According to r2SCAN+rVV10, In2MgO6Sn (No. 33) has a volume of the conventional unit cell (40 atoms) of 494.4 Å³.
According to r²SCAN, Hf3O8Sr2 (No. 12) has a unit cell volume of 393.9 Å³ and a number of atoms in the cell of 26.
At the r2SCAN+U+rVV10 level, Cl5CuFeK (No. 15) shows a volume of the unit cell (Z = 4) of 782.4 Å³ and a volume per atom of 24.45 Å³.
According to r2SCAN+rVV10, A15 SbTa3 has a cell volume V (Z = 2) of 145.0 Å³.
At the PBEsol level, B1 sodium fluoride shows a volume of the conventional unit cell of 99.12 Å³ and a number of atoms in the cell of 8.
At the r2SCAN+U level, O10P2SrV2 (No. 43) shows a cell volume (120 atoms) of 1380 Å³.
According to MACE-MPA-0+D3(BJ) (machine-learned potential), C2O3Sb (No. 12) (remark: doubtful: it relaxed to a cell whose proportions differ from the given one's by over 8%) has a volume of the unit cell of 356.5 Å³, a number of formula units Z of 4 and a volume per atom of 14.85 Å³.
According to optB88-vdW, BeHg3S2Te2 (No. 35) has a volume of the conventional unit cell (16 atoms) of 444.7 Å³ and a volume per atom of 27.79 Å³.
At the r2SCAN+U level, Cs6GaInNb8O48W8 (No. 1) shows a unit cell volume of 1135 Å³ and a number of formula units Z of 1.
According to LDA, MgAl3O (Pm-3m) has a volume of the unit cell (Z = 1) of 77.74 Å³.
According to PET-OMat-S+D3(BJ) (machine-learned potential), HgSnS3 (R-3) has a unit cell volume (hexagonal axes, 30 atoms) of 679.3 Å³ and a volume per atom of 22.64 Å³.
According to PET-OMAD-S (machine-learned potential), HfSi (hafnium monosilicide) (No. 65) has a volume of the conventional unit cell of 68.81 Å³ and a number of formula units Z of 2.
According to GFN1-xTB (tight binding), ordered WS0.5Se1.5 (No. 187) has a cell volume (12 atoms) of 219.9 Å³.
According to HSE06, RhTi3 (No. 223) has a conventional cell volume of 124.2 Å³, a number of formula units Z of 2 and a volume per atom of 15.53 Å³.
According to PET-OMat-S (machine-learned potential), FePdNi2B2 (Fmm2) (remark: not the ground state) has a unit-cell volume (Z = 4) of 233.1 Å³.
At the WC level, MoTi (No. 166) shows a cell volume V (hexagonal axes, Z = 3) of 94.94 Å³.
According to LDA+U, CO5PuRb (No. 194) (remark: doubtful: it relaxed to a cell whose proportions differ from the given one's by over 8%) has a cell volume of 220.0 Å³, a number of atoms in the cell of 16 and a volume per atom of 13.75 Å³.
At the PBEsol level, CaMg2O6W (No. 146) shows a cell volume V (hexagonal axes) of 344.0 Å³ and a number of formula units Z of 3.
At the PBEsol level, Mn2Np (No. 227) (remark: doubtful) shows a unit cell volume of 316.7 Å³, a number of atoms in the cell of 24 and a volume per atom of 13.20 Å³.
At the PBE+D3(BJ) level, zinc-blende ZnS (F-43m) shows a unit cell volume (8 atoms) of 155.2 Å³.
At the LDA level, CSi5 (No. 12) shows a unit cell volume of 383.8 Å³ and a number of formula units Z of 4.
According to r2SCAN+rVV10, SbB4As3O16 (I-4) has a unit cell volume (Z = 2) of 555.4 Å³.
At the rigid-ion Morse (force field) level, Li8SiO6 (octalithium silicate) (No. 185) shows a volume of the unit cell (Z = 2) of 277.5 Å³ and a volume per atom of 9.252 Å³.
According to r2SCAN+rVV10, BaN2Sn (No. 64) has a unit cell volume of 619.2 Å³ and a number of formula units Z of 8.